LaGa6Si (P4/mmm) by GGA-PBEsol -> volume of the conventional unit cell (8 atoms) 154.6 Å³
Pd3In (Pmmn) by PET-OMat-S (machine-learned potential) -> volume of the unit cell (8 atoms) 131.8 Å³
Si4Ge3Sn (Cm) by GGA-PBE -> cell volume 374.1 Å³, number of atoms in the cell 16
Na2MgCrO4 (Pc) by r2SCAN+U -> volume of the conventional unit cell 215.0 Å³, number of atoms in the cell 16
Cu2ScAlO4 (C2/m) by r²SCAN -> unit cell volume (16 atoms) 181.1 Å³, volume per atom 11.32 Å³
Ti2CuGa (P4/mmm) by GGA-PBEsol -> unit cell volume (Z = 1) 57.70 Å³
YPdAs (P63mc) by PET-OMAD-S (machine-learned potential) -> volume of the unit cell 116.7 Å³, number of atoms in the cell 6
Pb2FeTaO6 (P4/mmm) by GGA-PBE -> volume of the unit cell (Z = 1) 131.1 Å³
Ti8Ru3Cu5 (P4mm) by HSE -> volume of the conventional unit cell 231.1 Å³, number of atoms in the cell 16
Mg2Si (Fm-3m) by GGA-PBEsol -> unit cell volume 252.9 Å³, number of atoms in the cell 12
Mo3Ag2 (C2/m) by GGA-PBEsol -> unit cell volume 156.7 Å³, number of atoms in the cell 10
YAgTe2 (P-3m1) by r²SCAN -> conventional cell volume 115.6 Å³, number of formula units Z 1
CsHgCl2F (I4/mcm) by r2SCAN+rVV10 -> unit cell volume (Z = 4) 525.4 Å³
Cd14GeSe16 (I-42m) by r2SCAN+rVV10 -> volume of the unit cell 1745 Å³, number of formula units Z 2
InGaAl2N4 (P3m1) by PET-OMAD-S (machine-learned potential) -> cell volume V 95.22 Å³, number of formula units Z 1
TiCu7 (Fm-3m) by r2SCAN+rVV10 -> unit cell volume 388.1 Å³, number of formula units Z 4, volume per atom 12.13 Å³
Nb2Ru3IrCo2 (Pmm2) by BEEF-vdW -> unit cell volume (8 atoms) 112.5 Å³
GaB2NAs2 (P3m1) by HSE -> conventional cell volume 78.14 Å³, number of formula units Z 1
Al5P3As2 (R3m) by SevenNet-0+D3(BJ) (machine-learned potential) -> unit cell volume (hexagonal axes, 30 atoms) 635.6 Å³, volume per atom 21.19 Å³
U3NiRu2Al3 (P-62m) by r²SCAN -> volume of the conventional unit cell (Z = 1) 163.2 Å³
Ba4Sr2Te3S3 (Cm) by GGA-PBEsol -> cell volume V 834.5 Å³, number of atoms in the cell 24
Ga5N2As3 (I-4m2) by PET-OMat-S (machine-learned potential) -> unit cell volume 363.7 Å³, number of atoms in the cell 20, volume per atom 18.19 Å³
Mg5ZnO6 (R3) by LDA -> volume of the conventional unit cell (hexagonal axes, Z = 3) 412.8 Å³
MnNiCuAl (F-43m) by r²SCAN -> unit cell volume (Z = 4) 198.2 Å³